SbSe2 (C2/m) by r²SCAN+rVV10, harmonic, at constant volume -> harmonic vibrational heat capacity at 298 K calculated with r2SCAN 72.3 J/(mol K)
barium beryllium silicide Ba$_4$Be$_4$Si$_{19}$ (I$\bar{4}$3m), element: Ba by r²SCAN, harmonic, at constant volume -> harmonic vibrational heat capacity at 298 K calculated with r2SCAN 559 J/(mol K)
Lu$_2$CBi (P6$_3$/mmc) by r²SCAN, harmonic, at constant volume -> harmonic vibrational heat capacity at 298 K calculated with r2SCAN 90.0 J/(mol K)
yttrium niobium oxide YNb$_3$O$_6$ (P$\bar{6}$2m) by r²SCAN, harmonic, at constant volume -> harmonic vibrational heat capacity at 298 K calculated with r2SCAN 184 J/(mol K)
calcium platinum oxide CaPtO$_3$ (Cmcm), element: Ca by r²SCAN, harmonic, at constant volume -> harmonic vibrational heat capacity at 298 K calculated with r2SCAN 94.0 J/(mol K)
La$_2$PoI$_2$ (P$\bar{3}$m1) by r²SCAN+rVV10, harmonic, at constant volume -> harmonic vibrational heat capacity at 298 K calculated with r2SCAN 122.5 J/(mol K)
Sr$_3$B$_2$O$_6$ (R$\bar{3}$c) by r²SCAN, harmonic, at constant volume -> harmonic vibrational heat capacity at 298 K calculated with r2SCAN 191 J/(mol K)
CuAu-ordered Ga$_2$SbAs by r²SCAN+rVV10, harmonic, at constant volume -> harmonic vibrational heat capacity at 298 K calculated with r2SCAN 94.0 J/(mol K)
BaCu$_2$Al$_3$ intermetallic (Cmcm) by r²SCAN+rVV10, harmonic, at constant volume -> harmonic vibrational heat capacity at 298 K calculated with r2SCAN 137.4 J/(mol K)
FeMn$_8$Ge$_7$N$_{16}$ (P$\bar{4}$) by r²SCAN, harmonic, at constant volume -> harmonic vibrational heat capacity at 298 K calculated with r2SCAN 582 J/(mol K)
niobium cobalt silicide Nb$_2$Co$_3$Si (P6$_3$/mmc) by r²SCAN, harmonic, at constant volume -> harmonic vibrational heat capacity at 298 K calculated with r2SCAN 135.6 J/(mol K)
calcium oxide CaO$_2$ (C2/c) by r²SCAN, harmonic, at constant volume -> harmonic vibrational heat capacity at 298 K calculated with r2SCAN 59.7 J/(mol K)